Formula  Space group  Theory  Remark  Total spin moment per formula unit [μB]
VMoSTe3  P3m1  DFT-r2SCAN  another spin order may be lower  0.99
Hf2Br6Cl  P-1  vdW-DF-cx  -  0.00
Hf2CrN  P63/mmc  AM05  not the ground state  2.21
CuF (cuprous fluoride)  I4/mmm  DFT-r2SCAN  -  0.07
U3ReO12  Im-3m  DFT-r2SCAN  another spin order may be lower  1.00
NaYW2O8  I-4  DFT-r2SCAN  -  0.00
CaAuZn  Pnma  BEEF-vdW  -  0.00
RuCo3Ge3Si  R3  DFT-PBEsol  another spin order may be lower  0.91
K2CuNiCl6  P21/c  r²SCAN+rVV10  -  0.00
Ba4Zr3TiO12  P4/mmm  DFT-r2SCAN  -  0.00
TlAgTe  Pnma  r²SCAN+rVV10  -  0.00
Zr3Te2  I4/mmm  DFT-r2SCAN  -  0.00
CaMnF6  C2/m  optPBE-vdW  other calculations of this phase find no net moment  3.00
La6Co6As17  I-43m  DFT-PBE  -  0.00
ZrTi2C3  P-3m1  r²SCAN+rVV10  -  0.00
CdAs2 (cadmium diarsenide)  I4122  DFT-r2SCAN  -  0.00